Calculated properties

ZrTiRh2 [Cmcm, no. 63]; DFT-r2SCAN; plasma frequency 3.30 eV; rms Fermi velocity 3.72 ×10⁵ m/s; resistivity times mean free path 18.6 ×10⁻¹⁶ Ω m²; lowest plasma frequency 1.93 eV; highest plasma frequency 4.34 eV; resistivity times mean free path along best axis 10.8 ×10⁻¹⁶ Ω m²
ZrW14Mo [Cmmm, no. 65]; DFT-r2SCAN; plasma frequency 6.32 eV; rms Fermi velocity 8.23 ×10⁵ m/s; resistivity times mean free path 10.9 ×10⁻¹⁶ Ω m²; lowest plasma frequency 6.22 eV; highest plasma frequency 6.44 eV; resistivity times mean free path along best axis 10.4 ×10⁻¹⁶ Ω m²
Pd2GeSi [Pmc2_1, no. 26]; DFT-r2SCAN; plasma frequency 5.21 eV; rms Fermi velocity 8.08 ×10⁵ m/s; resistivity times mean free path 15.2 ×10⁻¹⁶ Ω m²; lowest plasma frequency 4.78 eV; highest plasma frequency 5.65 eV; resistivity times mean free path along best axis 12.5 ×10⁻¹⁶ Ω m²
CeRhGe3 [I4mm, no. 107]; DFT-r2SCAN; plasma frequency 2.97 eV; rms Fermi velocity 4.46 ×10⁵ m/s; resistivity times mean free path 26.5 ×10⁻¹⁶ Ω m²; lowest plasma frequency 2.77 eV; highest plasma frequency 3.34 eV; resistivity times mean free path along best axis 21.1 ×10⁻¹⁶ Ω m²
FeNiP [P-62m, no. 189]; DFT-r2SCAN; plasma frequency 2.15 eV; rms Fermi velocity 1.92 ×10⁵ m/s; resistivity times mean free path 22.4 ×10⁻¹⁶ Ω m²; lowest plasma frequency 1.97 eV; highest plasma frequency 2.23 eV; resistivity times mean free path along best axis 21.4 ×10⁻¹⁶ Ω m²
Sr3ScRu2O9 [P-3m1]; DFT-r2SCAN; plasma frequency 1.93 eV; rms Fermi velocity 3.50 ×10⁵ m/s; resistivity times mean free path 46.7 ×10⁻¹⁶ Ω m²; lowest plasma frequency 0.13 eV; highest plasma frequency 2.36 eV; resistivity times mean free path along best axis 31.2 ×10⁻¹⁶ Ω m²
Sc6NiSe2 [P-62m, no. 189]; DFT-r2SCAN; plasma frequency 2.21 eV; rms Fermi velocity 1.90 ×10⁵ m/s; resistivity times mean free path 21.9 ×10⁻¹⁶ Ω m²; lowest plasma frequency 1.38 eV; highest plasma frequency 3.29 eV; resistivity times mean free path along best axis 10.7 ×10⁻¹⁶ Ω m²
SrNiIrAs2 [I-4m2, no. 119]; DFT-r2SCAN; plasma frequency 4.27 eV; rms Fermi velocity 4.97 ×10⁵ m/s; resistivity times mean free path 14.2 ×10⁻¹⁶ Ω m²; lowest plasma frequency 4.21 eV; highest plasma frequency 4.30 eV; resistivity times mean free path along best axis 13.4 ×10⁻¹⁶ Ω m²